With SCAN+rVV10, we obtain for In₂AlPSb₂ (P1, no. 1) a cell volume V of 175.6 Å³ and a number of formula units Z of 1.
With r²SCAN, we obtain for Fe₄PtNi (Pmmm, no. 47) (remark: doubtful: it relaxed to a cell whose proportions differ from the given one's by over 8%) a unit cell volume of 74.93 Å³, a number of formula units Z of 1 and a volume per atom of 12.49 Å³.
With r²SCAN, we obtain for V15SbSi8O56 (R3) a volume of the unit cell (hexagonal axes, Z = 3) of 3235 Å³.
Calculations on NbCl4 (C2/m) with PBE yield a volume of the conventional unit cell (Z = 4) of 633.0 Å³.
Calculations on EuRhIn (Pnma, no. 62) with r²SCAN yield a unit-cell volume (12 atoms) of 270.4 Å³ and a volume per atom of 22.53 Å³.
Calculations on TiHfTaNbO8 (P-1) with PBE yield a unit cell volume of 143.8 Å³, a number of formula units Z of 1 and a volume per atom of 11.98 Å³.
With HSEsol, we obtain for NaLiCdO₂ (C2/m, no. 12) a cell volume V (Z = 4) of 252.4 Å³.
Calculations on BaPrAlO₄ (Cmcm, no. 63) with r²SCAN yield a cell volume V (28 atoms) of 373.4 Å³.
Calculations on ordered Mg₀.₇₅Hg₀.₂₅Se₀.₅Te₀.₅ (P3m1, no. 156) with r²SCAN yield a unit cell volume (8 atoms) of 243.5 Å³ and a volume per atom of 30.44 Å³.
Calculations on VRuIr₆ (P4/mmm, no. 123) with AM05 yield a unit cell volume (8 atoms) of 109.5 Å³ and a volume per atom of 13.69 Å³.
With SevenNet-l3i5+D3(BJ) (machine-learned potential), we obtain for Na₂La₂Si₃O₁₀ (I4/mmm, no. 139) a cell volume V (Z = 2) of 362.0 Å³.
With vdW-DF-cx, we obtain for Na₂Hg₂CS (P6̄m2, no. 187) a unit cell volume of 121.4 Å³, a number of atoms in the cell of 6 and a volume per atom of 20.23 Å³.
Calculations on Ta₃W₂Mo (P3m1, no. 156) with LDA yield a conventional cell volume (6 atoms) of 96.45 Å³.
Calculations on Na₂KPS₄ (I4̄2m, no. 121) with r²SCAN yield a unit cell volume of 399.3 Å³ and a number of atoms in the cell of 16.
With r²SCAN, we obtain for Sc₅As₃Se₂ (P3̄m1, no. 164) a volume of the unit cell (Z = 1) of 206.3 Å³ and a volume per atom of 20.63 Å³.
With r²SCAN, we obtain for Ir₂RhCo₃ (P3m1, no. 156) a unit-cell volume (6 atoms) of 76.52 Å³.